Simulation summary

r2SCAN+D3 predicts that monoclinic Bi2ScS4Cl in C2/m, monoclinic has a conventional cell volume (16 atoms) of 365.9 Å³ and a volume per atom of 22.87 Å³.
r²SCAN predicts that YAl7N8 in Cm has a unit cell volume of 360.3 Å³ and a number of atoms in the cell of 32.